Calculated properties

At the PBEsol level, NbW3TiC5 (P3m1) shows a magnetic moment of 0.03 μB/atom.
According to HSE06, Mg on Y's site in Y2Mo3O12 (P-421m) has a charge-state transition level (+/-) referenced to the VBM of 1.14 eV and a charge-state transition level (+/-) under the CBM of 3.89 eV.
According to SCAN+rVV10, SrCdSSe (R3m) has an average electron effective mass of 0.19 m₀.
At the r2SCAN level, AuCu2Pt (P4/mmm) shows a Pt-5d N(EF) per eV per Pt atom of 0.39, a Cu-3d N(EF) per eV per Cu atom of 0.15 and an Au-5d N(EF) per eV per Au atom of 0.054.
According to HSE06+SOC, Bi2TeS5 (Cmcm) has an intrinsic Scc(300 K) of -613 uV/K, an intrinsic Scc(600 K) of -374 uV/K and an intrinsic Scc(900 K) of -248 uV/K.
At the r2SCAN level, IrLi4O5 (P-1) shows a NN Ir–O separation of 1.87 Å and a NN Li–O separation of 2.03 Å.
At the PBEsol level, ZnLuLaCa (I4/mmm) shows a calculated density of 5.952 g/cm^3, an average nearest-neighbor distance of 3.188 Å, a unit-cell parameter a of 5.136 Å, a unit cell dimension c of 17.74 Å and an average Lu-site bond length (5 nearest neighbors) of 3.067 Å.
According to r2SCAN+rVV10, CdCuAgGeSe3S (P1) has a ΔEf of -0.41 eV per atom.